DFT results

We ran r2SCAN on Ce2GdRu2 [C2/c] and found that its plasma energy is 1.51 eV, its rms band velocity at the Fermi level is 1.70 ×10⁵ m/s, its bulk resistivity × electron mean free path is 40.4 ×10⁻¹⁶ Ω m², its ħω_p,min is 1.29 eV, its largest intraband plasma frequency is 1.84 eV and its best-axis ρλ is 29.4 ×10⁻¹⁶ Ω m².